First-principles data

At the r2SCAN+rVV10 level, H₂MnTe₂ (space group C2/m, monoclinic) shows an electrons per atom (filled shells, Mn 3d) of 5.5, a band centre from the Fermi level (filled shells, Mn 3d) of -3.52 eV, an electrons per atom (filled shells, H 1s) of 1.0, a band centre from the Fermi level (filled shells, H 1s) of -6.12 eV, an electrons per atom (filled shells, Te 5s) of 1.9 and a band centre from the Fermi level (filled shells, Te 5s) of -11.34 eV.
According to r2SCAN, In2Ga3Sn (space group C2/c) has an electrons per atom (filled shells, In 5s) of 1.2, a band centre from the Fermi level (filled shells, In 5s) of -4.62 eV, an electrons per atom (filled shells, In 5p) of 1.6, a band centre from the Fermi level (filled shells, In 5p) of -4.10 eV, an electrons per atom (filled shells, Ga 4s) of 1.3 and a band centre from the Fermi level (filled shells, Ga 4s) of -5.48 eV.
At the r2SCAN level, hexagonal HfZnGa (space group #194) shows an electrons per atom (filled shells, Hf 5d) of 3.4, a band centre from the Fermi level (filled shells, Hf 5d) of -2.47 eV, an electrons per atom (filled shells, Zn 3d) of 9.9, a band centre from the Fermi level (filled shells, Zn 3d) of -7.88 eV, an electrons per atom (filled shells, Ga 4s) of 1.2 and a band centre from the Fermi level (filled shells, Ga 4s) of -7.51 eV.
At the r2SCAN level, orthorhombic Y<sub>5</sub>Ag<sub>2</sub>In<sub>4</sub> (space group #55) shows an electrons per atom (filled shells, Y 4d) of 2.1, a band centre from the Fermi level (filled shells, Y 4d) of -1.98 eV, an electrons per atom (filled shells, Ag 4d) of 9.7, a band centre from the Fermi level (filled shells, Ag 4d) of -5.59 eV, an electrons per atom (filled shells, In 5s) of 1.2 and a band centre from the Fermi level (filled shells, In 5s) of -5.78 eV.
At the r2SCAN level, tetragonal Y<sub>2</sub>AlSnC (space group #123) shows an electrons per atom (filled shells, Y 4d) of 2.1, a band centre from the Fermi level (filled shells, Y 4d) of -3.03 eV, an electrons per atom (filled shells, Al 3p) of 1.8, an electrons per atom (filled shells, Sn 5s) of 1.3, a band centre from the Fermi level (filled shells, Sn 5s) of -7.92 eV and an electrons per atom (filled shells, Sn 5p) of 3.0.
At the r2SCAN level, MnNiPd14 (space group P4/mmm) shows an electrons per atom (filled shells, Mn 3d) of 5.4, a band centre from the Fermi level (filled shells, Mn 3d) of -2.78 eV, an electrons per atom (filled shells, Ni 3d) of 8.7, a band centre from the Fermi level (filled shells, Ni 3d) of -2.06 eV, an electrons per atom (filled shells, Pd 4d) of 9.3 and a band centre from the Fermi level (filled shells, Pd 4d) of -2.64 eV.
According to r2SCAN, tetragonal HfNiPtCu (space group #119) has an electrons per atom (filled shells, Hf 5d) of 3.2, a band centre from the Fermi level (filled shells, Hf 5d) of -3.23 eV, an electrons per atom (filled shells, Ni 3d) of 8.9, a band centre from the Fermi level (filled shells, Ni 3d) of -1.76 eV, an electrons per atom (filled shells, Pt 5d) of 8.9 and a band centre from the Fermi level (filled shells, Pt 5d) of -4.04 eV.
At the r2SCAN level, the Hf-Pd-Al-Bi compound Hf₂Pd₂AlBi (space group I4̄2d, tetragonal) shows an electrons per atom (filled shells, Bi 6s) of 1.6, a band centre from the valence band top (filled shells, Bi 6s) of -11.76 eV, an electrons per atom (filled shells, Bi 6p) of 3.6 and a band centre from the valence band top (filled shells, Bi 6p) of -3.43 eV.
At the r2SCAN level, monoclinic Pd<sub>8</sub>PtGe<sub>2</sub> (space group #12) shows an electrons per atom (filled shells, Ge 4p) of 2.6 and a band centre from the Fermi level (filled shells, Ge 4p) of -4.50 eV.
According to r2SCAN, PbMo<sub>6</sub>Se<sub>8</sub> Chevrel phase has an electrons per atom (filled shells, Pb 6s) of 1.9, a band centre from the Fermi level (filled shells, Pb 6s) of -8.14 eV, an electrons per atom (filled shells, Pb 6p) of 1.5, an electrons per atom (filled shells, Mo 4d) of 5.2, a band centre from the Fermi level (filled shells, Mo 4d) of -2.41 eV and an electrons per atom (filled shells, Se 4p) of 4.4.
At the r2SCAN level, cubic Mg<sub>4</sub>Pt<sub>7</sub>Ga<sub>6</sub> (space group #229) shows an electrons per atom (filled shells, Pt 5d) of 9.1, a band centre from the Fermi level (filled shells, Pt 5d) of -3.48 eV, an electrons per atom (filled shells, Ga 4s) of 1.3, a band centre from the Fermi level (filled shells, Ga 4s) of -6.76 eV, an electrons per atom (filled shells, Ga 4p) of 2.5 and a band centre from the Fermi level (filled shells, Ga 4p) of -3.56 eV.
According to r2SCAN, rhombohedral EuGa<sub>2</sub>As<sub>2</sub>O<sub>7</sub> (space group #155) has an electrons per atom (filled shells, Ga 4p) of 0.8, a band centre from the valence band top (filled shells, Ga 4p) of -7.34 eV, an electrons per atom (filled shells, As 4s) of 1.3, a band centre from the valence band top (filled shells, As 4s) of -10.40 eV, an electrons per atom (filled shells, As 4p) of 1.7 and a band centre from the valence band top (filled shells, As 4p) of -7.23 eV.
According to r2SCAN, tetragonal Li<sub>3</sub>Ac<sub>2</sub>InPb<sub>4</sub> (space group #115) has an electrons per atom (filled shells, In 5p) of 2.0, a band centre from the Fermi level (filled shells, In 5p) of -3.35 eV, an electrons per atom (filled shells, Pb 6s) of 1.5, a band centre from the Fermi level (filled shells, Pb 6s) of -8.82 eV, an electrons per atom (filled shells, Pb 6p) of 3.0 and a band centre from the Fermi level (filled shells, Pb 6p) of -2.14 eV.
At the r2SCAN level, hexagonal Sc<sub>3</sub>CrGa<sub>3</sub>Ge<sub>2</sub> (space group #189) shows an electrons per atom (filled shells, Ga 4p) of 2.3, a band centre from the Fermi level (filled shells, Ga 4p) of -3.76 eV, an electrons per atom (filled shells, Ge 4s) of 1.3, a band centre from the Fermi level (filled shells, Ge 4s) of -9.34 eV, an electrons per atom (filled shells, Ge 4p) of 3.1 and a band centre from the Fermi level (filled shells, Ge 4p) of -3.46 eV.
According to r2SCAN+rVV10, orthorhombic La<sub>2</sub>Ge<sub>2</sub>Bi (space group #65) has an electrons per atom (filled shells, La 5d) of 2.1, an electrons per atom (filled shells, La 4f) of 0.2, a band centre from the Fermi level (filled shells, La 4f) of -1.60 eV, an electrons per atom (filled shells, Ge 4s) of 1.3, a band centre from the Fermi level (filled shells, Ge 4s) of -8.73 eV and an electrons per atom (filled shells, Ge 4p) of 2.7.
According to r2SCAN, tetragonal Pt<sub>7</sub>SnGe<sub>2</sub> (space group #139) has an electrons per atom (filled shells, Ge 4s) of 1.4, a band centre from the Fermi level (filled shells, Ge 4s) of -10.33 eV, an electrons per atom (filled shells, Ge 4p) of 2.8 and a band centre from the Fermi level (filled shells, Ge 4p) of -5.17 eV.
At the r2SCAN level, tetragonal La<sub>2</sub>Pd<sub>5</sub>Sn (space group #107) shows an electrons per atom (filled shells, La 5d) of 1.9, a band centre from the Fermi level (filled shells, La 5d) of -2.97 eV, an electrons per atom (filled shells, La 4f) of 0.2, a band centre from the Fermi level (filled shells, La 4f) of -2.37 eV, an electrons per atom (filled shells, Pd 4d) of 9.3 and a band centre from the Fermi level (filled shells, Pd 4d) of -3.08 eV.
At the r2SCAN level, Y3ZnAl3Ge2 (space group P-62m) shows an electrons per atom (filled shells, Ge 4s) of 1.3, a band centre from the Fermi level (filled shells, Ge 4s) of -9.03 eV, an electrons per atom (filled shells, Ge 4p) of 3.0 and a band centre from the Fermi level (filled shells, Ge 4p) of -2.97 eV.
According to r2SCAN, MgZr9In2 (space group P4/mmm) has an electrons per atom (filled shells, Zr 4d) of 3.2, a band centre from the Fermi level (filled shells, Zr 4d) of -1.32 eV, an electrons per atom (filled shells, In 5s) of 1.1, a band centre from the Fermi level (filled shells, In 5s) of -6.24 eV, an electrons per atom (filled shells, In 5p) of 2.5 and a band centre from the Fermi level (filled shells, In 5p) of -2.28 eV.
According to r2SCAN, monoclinic Pr<sub>5</sub>Ru<sub>2</sub>O<sub>12</sub> (space group #12) has an electrons per atom (filled shells, Pr 5d) of 1.2, a band centre from the valence band top (filled shells, Pr 5d) of -2.89 eV, an electrons per atom (filled shells, Ru 4d) of 5.7, a band centre from the valence band top (filled shells, Ru 4d) of -3.78 eV, an electrons per atom (filled shells, O 2p) of 4.9 and a band centre from the valence band top (filled shells, O 2p) of -2.72 eV.
At the r2SCAN level, orthorhombic Y<sub>3</sub>Zn<sub>9</sub>Ge<sub>2</sub> (space group #71) shows an electrons per atom (filled shells, Y 4d) of 2.7, a band centre from the Fermi level (filled shells, Y 4d) of -2.19 eV, an electrons per atom (filled shells, Zn 3d) of 10, a band centre from the Fermi level (filled shells, Zn 3d) of -7.58 eV, an electrons per atom (filled shells, Ge 4s) of 1.6 and a band centre from the Fermi level (filled shells, Ge 4s) of -8.88 eV.
At the r2SCAN level, orthorhombic RhCuGa<sub>6</sub> (space group #65) shows an electrons per atom (filled shells, Rh 4d) of 8.4, a band centre from the Fermi level (filled shells, Rh 4d) of -3.13 eV, an electrons per atom (filled shells, Cu 3d) of 9.6, a band centre from the Fermi level (filled shells, Cu 3d) of -3.95 eV, an electrons per atom (filled shells, Ga 4s) of 1.1 and a band centre from the Fermi level (filled shells, Ga 4s) of -6.46 eV.
According to r2SCAN+U, orthorhombic sodium iron phosphate (NaFePO<sub>4</sub>) (space group #62) has an electrons per atom (filled shells, Fe 3d) of 6.2, a band centre from the valence band top (filled shells, Fe 3d) of -3.25 eV, an electrons per atom (filled shells, P 3p) of 1.1, a band centre from the valence band top (filled shells, P 3p) of -6.31 eV, an electrons per atom (filled shells, O 2p) of 5.1 and a band centre from the valence band top (filled shells, O 2p) of -3.99 eV.
According to r2SCAN, tetragonal Y<sub>2</sub>TiIr<sub>4</sub>Ge<sub>3</sub> (space group #115) has an electrons per atom (filled shells, Ge 4s) of 1.4, a band centre from the Fermi level (filled shells, Ge 4s) of -9.82 eV, an electrons per atom (filled shells, Ge 4p) of 2.9 and a band centre from the Fermi level (filled shells, Ge 4p) of -4.18 eV.